Calculated properties

We ran r2SCAN on Mg₄Pd₃Sb₄ (No. 215) and found that its unit cell volume is 243.3 Å³ and its number of atoms in the cell is 11.
We ran r2SCAN+rVV10 on GdUTe6 (Amm2) and found that its unit cell volume (Z = 2) is 488.0 Å³.
We ran PBE0 on Fe2P-type Pd₂Ge and found that its unit cell volume is 134.2 Å³ and its number of formula units Z is 3.
When Cs₂H₁₇ (No. 143) is calculated with r2SCAN, the unit cell volume is 571.5 Å³ and the number of atoms in the cell is 38.
When WHfMo₂Se₈ (No. 25) is calculated with GFN1-xTB (tight binding) (remark: doubtful: it relaxed to a cell whose proportions differ from the given one's by over 8%), the unit cell volume is 248.9 Å³, the number of atoms in the cell is 12 and the volume per atom is 20.74 Å³.
When Pd₆Ge₂Si (No. 174) is calculated with SOGGA, the unit cell volume (Z = 1) is 128.8 Å³.
When zinc-blende InSb (F-43m) is calculated with rSCAN, the unit cell volume (8 atoms) is 282.4 Å³.
We ran sX-LDA on ZrSn₂S₃Se₃ (No. 156) and found that its unit cell volume is 213.3 Å³, its number of formula units Z is 1 and its volume per atom is 23.70 Å³.
We ran HSE06 on SbSiTe₃ (No. 148) and found that its unit cell volume (hexagonal axes) is 1046 Å³, its number of formula units Z is 6 and its volume per atom is 34.88 Å³.
We ran r2SCAN+rVV10 on Ta2CoAl3 (R-3m) and found that its unit cell volume (hexagonal axes, 18 atoms) is 260.3 Å³.
When GdBeGa (No. 194) is calculated with r2SCAN, the unit cell volume (Z = 2) is 113.1 Å³.
We ran r2SCAN on Y₅Ag (No. 12) and found that its unit cell volume (12 atoms) is 364.9 Å³ and its volume per atom is 30.41 Å³.
When BaTeO₃ (No. 40) is calculated with r2SCAN, the unit cell volume is 377.4 Å³ and the number of formula units Z is 4.
We ran PET-OMat-S (machine-learned potential) on Ti2MoAlC2 (P63mc) and found that its unit cell volume (Z = 2) is 149.8 Å³ and its volume per atom is 12.48 Å³.
We ran r2SCAN on Sc2GaO4 (C2/m) and found that its unit cell volume is 337.1 Å³ and its number of atoms in the cell is 28.
We ran PBE on NdAgAs₂ (No. 129) and found that its unit cell volume (Z = 2) is 175.3 Å³.